Task: estimate the r²SCAN with HSE06 band edges result for Ni3Zr in contact with amorphous SiO2 (remark: a learned potential made the glass; doubtful).
Answer: Schottky barrier to the valence band 5.29 eV

Q: What does r²SCAN with hybrid band edges give for amorphous Ho0.9Zr0.1O1.13N0.28 on a GaN substrate (remark: a learned potential made the glass; 4f levels left out)?
A: The valence band offset ΔE_v (positive if lower in Ho0.9Zr0.1O1.13N0.28) is -0.373 eV.

Task: estimate the r²SCAN with hybrid band edges result for amorphous Hf0.8Zn0.2O1.8 on a GaN substrate (remark: a learned potential made the glass).
Answer: valence band offset ΔE_v (positive if lower in Hf0.8Zn0.2O1.8) 0.927 eV

Task: estimate the r²SCAN with HSE06 band edges result for TiV in contact with amorphous ZrO2 (remark: a learned potential made the glass; doubtful).
Answer: Schottky barrier to the valence band 4.059 eV

Task: estimate the r²SCAN with HSE06 band edges result for largely disordered MgRe in contact with amorphous HfO2 (remark: a learned potential made the glass; doubtful).
Answer: Schottky barrier to the valence band 4.376 eV

Task: estimate the r²SCAN with HSE06 band edges result for crystalline HfMoN2 on amorphous Al2O3 with 7 O/nm² between them (remark: a learned potential made the glass; doubtful).
Answer: Schottky barrier to the valence band 2.836 eV

Task: estimate the r²SCAN with hybrid band edges result for amorphous Be0.6Ta0.4O1.6 on a GaN substrate (remark: a learned potential made the glass).
Answer: valence band offset ΔE_v (positive if lower in Be0.6Ta0.4O1.6) 1.26 eV

Task: estimate the r²SCAN+rVV10 with HSE06 band edges result for P63/mmc Zr3Al3C5(0001) on Pnma SnS(100) (remark: this method failed a lab check: a barrier's change between two metals on one substrate).
Answer: Schottky barrier to the valence band 0.88 eV

Task: estimate the r²SCAN with HSE06 band edges result for Pt3Mg in contact with amorphous Al2O3 (remark: a learned potential made the glass; doubtful).
Answer: Schottky barrier to the valence band 3.911 eV

Q: What does r²SCAN with HSE06 band edges give for AlSb in contact with amorphous Al2O3 (remark: a learned potential made the glass; doubtful)?
A: The Schottky barrier to the valence band is 4.795 eV.

Q: What does r²SCAN with HSE06 band edges give for LaZr on amorphous SiO2 (remark: a learned potential made the glass; doubtful)?
A: The Schottky barrier to the valence band is 6.038 eV.

Q: What does r²SCAN with HSE06 band edges give for crystalline Hf3AlC4 in contact with amorphous HfO2, with 7 interfacial O atoms per nm² (remark: a learned potential made the glass; doubtful)?
A: The Schottky barrier to the valence band is 4.109 eV.

Q: What does r²SCAN with HSE06 band edges give for Ni3Pt in contact with amorphous SiO2 (remark: a learned potential made the glass; doubtful)?
A: The Schottky barrier to the valence band is 4.718 eV.

Q: What does r²SCAN with hybrid band edges give for amorphous Zr0.8Zn0.2O1.8 on a GaN substrate (remark: a learned potential made the glass)?
A: The valence band offset ΔE_v (positive if lower in Zr0.8Zn0.2O1.8) is 0.769 eV.

Q: What does r²SCAN with hybrid band edges give for amorphous ScN0.14O1.29 on a 4H-SiC substrate (remark: a learned potential made the glass)?
A: The valence band offset ΔE_v (positive if lower in ScN0.14O1.29) is 1.496 eV.

Task: estimate the r²SCAN with HSE06 band edges result for PtTa on amorphous HfSiO4 (remark: a learned potential made the glass; doubtful).
Answer: Schottky barrier to the valence band 4.28 eV

Q: What does r²SCAN with HSE06 band edges give for crystalline TaTc in contact with amorphous HfO2, with 4.5 interfacial O atoms per nm² (remark: a learned potential made the glass; doubtful)?
A: The Schottky barrier to the valence band is 3.814 eV.

Q: What does r²SCAN with HSE06 band edges give for Pt3Ru on amorphous HfO2 (remark: a learned potential made the glass; doubtful)?
A: The Schottky barrier to the valence band is 2.979 eV.

Q: What does r²SCAN with HSE06 band edges give for MoTi in contact with amorphous ZrO2 (remark: a learned potential made the glass; doubtful)?
A: The Schottky barrier to the valence band is 4.07 eV.

Q: What does r²SCAN with HSE06 band edges give for largely disordered Zn3Cd in contact with amorphous HfO2 (remark: a learned potential made the glass; doubtful)?
A: The Schottky barrier to the valence band is 3.93 eV.

Task: estimate the r²SCAN with HSE06 band edges result for largely disordered LaMo in contact with amorphous ZrO2, with 2 interfacial O atoms per nm² (remark: a learned potential made the glass; doubtful).
Answer: Schottky barrier to the valence band 4.365 eV

Q: What does r²SCAN with HSE06 band edges give for crystalline HfMoC2 in contact with amorphous HfSiO4, with 7 interfacial O atoms per nm² (remark: a learned potential made the glass; doubtful)?
A: The Schottky barrier to the valence band is 4.346 eV.

Task: estimate the r²SCAN with HSE06 band edges result for largely disordered Be3Sc on amorphous ZrO2 with 7 O/nm² between them (remark: a learned potential made the glass; doubtful).
Answer: Schottky barrier to the valence band 4.409 eV

Q: What does r²SCAN with HSE06 band edges give for NiTa in contact with amorphous HfO2 (remark: a learned potential made the glass; doubtful)?
A: The Schottky barrier to the valence band is 4.00 eV.